[r²SCAN+rVV10] CdC4N2H4Cl2 (No. 12): shear modulus = 10.4 GPa, Young's modulus = 27.4 GPa, Poisson's ratio σ = 0.31, crystallographic density D_x = 2.67 g/cm³, bulk modulus under hydrostatic loading = 22.2 GPa, universal elastic anisotropy index = 5.0